Simulation summary

orthorhombic La4Ni3O10 (Cmce, no. 64) | r²SCAN | magnetisation μ0M 0.23 T | spin polarisation at the Fermi level 100 %
BeAl2O4 (R-3, no. 148) | r²SCAN | bulk modulus K 173 GPa; vs lab value: BeAl2O4 (chrysoberyl, Pnma): bulk modulus = 240 GPa (single crystal, 298 K, adiabatic)
a-Si0.64Al0.36O1.171N0.433 | HSE (remark: a learned potential made the glass) | calculated E_gap (incl. tail states) 4.513 eV
ordered CaS0.5Te0.5 (R3m, no. 160) | revTPSS | calculated band gap 2.5 eV
Sc2MgCrC (P4/mmm, no. 123) | r²SCAN | EFG Vzz (Sc) -6.70 ×10²¹ V/m² | EFG asymmetry parameter η at the Sc site 0.24 | magnitude of e²qQ/h at the Sc site 35.7 MHz | highest ν_NQR(Sc) 7.60 MHz | EFG Vzz (Mg) -0.27 ×10²¹ V/m² | EFG asymmetry parameter η at the Mg site 0.00
Y2MgAu3 (P-3m1, no. 164) | r²SCAN | modulus of elasticity in shear 20.0 GPa | Young's modulus 55.9 GPa | Poisson coefficient 0.39 | density ρ 10.2 g/cm3 | bulk modulus (K) 88.5 GPa | universal elastic anisotropy index 0.94
ZrRh3B (Pm-3m), (221) surface | r2SCAN+rVV10 | E_surf 2.7 J m-2
Hf2TiZn3 (P4/mmm) | r²SCAN | interband ε2 averaged over 800–2500 nm 32
BaIr4In2Sn4 (I-42m, no. 121) | r²SCAN | m*_DOS (electrons) 2.0 mₑ | effective density of states in the conduction band at 300 K 7.2e+19 cm⁻³ | energy separation to the next conduction band 0.00 eV | hole eff. mass 0.62 mₑ | hole density-of-states effective mass 2.4 mₑ | hole effective density of states (Nv) at 300 K 9.3e+19 cm⁻³
PdAgAu (C2/m) | r²SCAN | EFG Vzz (Pd) 0.99 ×10²¹ V/m² | EFG asymmetry parameter η at the Pd site 0.17 | magnitude of e²qQ/h at the Pd site 15.8 MHz | highest ν_NQR(Pd) 4.72 MHz | EFG Vzz (Ag) -3.16 ×10²¹ V/m² | EFG asymmetry parameter η at the Ag site 0.16
CoPt (C2/m, no. 12) | r²SCAN | plasma energy ħω_p 6.04 eV | RMS Fermi velocity 5.06 ×10⁵ m/s | ρλ 8.50 ×10⁻¹⁶ Ω m² | lowest plasma frequency ωp 5.53 eV | ħω_p (max) 6.90 eV | resistivity × MFP along the best axis 6.32 ×10⁻¹⁶ Ω m²
TaNbSnTe6 (Cm) | rSCAN | average DOS within approximately ±0.4 eV of the Fermi level 0.486 states/eV per atom
La6PTe5 (C2/m, no. 12) | r2SCAN+rVV10 | ΔEf -1.9 eV/atom
alpha-BeI2 (Ibam), holes | r2SCAN + spin-orbit coupling | Seebeck coefficient (1e+18 cm⁻³ doping, 600 K) 634 μV/K | Seebeck coefficient (1e+19 cm⁻³ doping, 600 K) 437 μV/K | Seebeck coefficient (1e+20 cm⁻³ doping, 600 K) 255 μV/K | Seebeck coefficient (1e+21 cm⁻³ doping, 600 K) 122 μV/K
SbI2Cl (P-1) | r2SCAN+rVV10 | bulk modulus K 8 GPa
TiO2 (112) [I4_1/amd]/cubic SrTiO3 (100) interface | r2SCAN+rVV10 with HSE06 band edges (remark: this method missed its lab check) | valence band lineup (TiO2 measured from SrTiO3) -0.31 eV | conduction band lineup (TiO2 measured from SrTiO3) -0.05 eV; vs lab value: the interface of SrTiO3 with TiO2 (anatase): valence band offset = 0.2 eV (TiO2's edge is the higher)